Tl2HgF4 (space group Cmmm) was studied in r2SCAN+rVV10, where its unit cell volume (Z = 2) equals 314.7 Å³ and its volume per atom equals 22.48 Å³. Ag3AuIn (space group Pnma) was studied in r2SCAN meta-GGA, where its cell volume V equals 365.6 Å³ and its number of formula units Z equals 4. Within r2SCAN+rVV10, KBaBiTe (space group P2₁/m) is found to have a unit-cell volume of 307.7 Å³ and a number of atoms in the cell of 8. Cr₃Nb₇ (space group C2/m) was studied in r2SCAN meta-GGA, where its conventional cell volume equals 320.9 Å³, its number of formula units Z equals 2 and its volume per atom equals 16.05 Å³. Hf₄S₅Te₃ (space group P3m1) was studied in r2SCAN+rVV10, where its volume of the conventional unit cell equals 306.4 Å³, its number of formula units Z equals 1 and its volume per atom equals 25.53 Å³. Within PET-OMat-S+D3(BJ) (machine-learned potential), C6H4ClNO2 (space group P1) is found to have a unit cell volume of 153.2 Å³ and a number of atoms in the cell of 14. BaAl₂Te₄ (space group P4/nbm) was studied in DFT (PBE), where its conventional cell volume (14 atoms) equals 508.3 Å³. Within r2SCAN meta-GGA, IrGa₃ (space group Cmcm) is found to have a conventional cell volume (Z = 4) of 257.0 Å³.